monoclinic Y$_{8}$FeGa$_{2}$ (No. 12) by MACE-MPA-0 (machine-learned potential) -> unit cell volume (22 atoms) 577.4 Å³, volume per atom 26.25 Å³
monoclinic Fe$_{3}$Ni$_{2}$Cu (No. 5) by DFT-PBEsol -> volume of the unit cell (12 atoms) 131.4 Å³
orthorhombic AgSn$_{4}$ (No. 68) by PET-OMAD-S (machine-learned potential) -> unit cell volume (Z = 4) 496.4 Å³
rhombohedral ordered Sn$_{0.5}$Ge$_{0.25}$Si$_{0.25}$ (No. 160) by DFT-PBEsol -> volume of the conventional unit cell (hexagonal axes, 12 atoms) 338.8 Å³
tetragonal LaNi$_{2}$As$_{2}$ (No. 129) by MACE-MPA-0 (machine-learned potential) -> cell volume 172.8 Å³, number of atoms in the cell 10
antipovite (Cu$_{5}$O$_{2}$(PO$_{4}$)$_{2}$) by r2SCAN+U -> volume of the conventional unit cell (Z = 1) 188.2 Å³
CaSn3Se4 (Pm-3m) by rVV10 -> unit cell volume 224.7 Å³, number of formula units Z 1
Ca2BiTaO6 (P21/m) by DFT-r2SCAN -> cell volume V 272.6 Å³, number of formula units Z 2
MnRh3Sb4 (P21/m) by r2SCAN+rVV10 -> unit-cell volume (Z = 2) 317.1 Å³, volume per atom 19.82 Å³
SrAl2SnO6 (R3) by SevenNet-l3i5 (machine-learned potential) -> volume of the unit cell (hexagonal axes, Z = 3) 330.8 Å³
MgSeO4 (Cmcm) by r2SCAN+D3(BJ) -> unit cell volume 283.9 Å³, number of atoms in the cell 24
tetragonal CaTeBrF (No. 129) by r2SCAN+rVV10 -> unit cell volume 380.0 Å³, number of formula units Z 4